crystal & space group & functional & remark & result \\
\hline
tetragonal copper aluminate & P$\bar{4}$2m, No. 111 & MS-PBEl & another spin order may be lower & magnetic moment 1.00 μB/formula unit \\
orthorhombic ScThGe$_{4}$ & Amm2, No. 38 & DFT-r2SCAN & - & total spin moment 0.00 μB/formula unit \\
orthorhombic SnHfO$_{4}$ & Cmmm, No. 65 & PBE0 & - & magnetic moment 0.00 μB per formula unit \\
monoclinic Pa$_{2}$CoO$_{6}$ & C2/m, No. 12 & r2SCAN+U & - & magnetic moment 0.00 μB per formula unit \\